First-principles data

crystal, symmetry, case, method, (+3/+1) thermodynamic transition level above the valence band edge [eV], (+3/+1) thermodynamic transition level below the conduction band edge [eV], (+1/−3) thermodynamic transition level above the valence band edge [eV], (+1/−3) thermodynamic transition level below the conduction band edge [eV]
YMgInS4, Imma, indium vacancy (VIn), r²SCAN with HSE06 band edges, 0.94, 0.78, 1.43, 0.29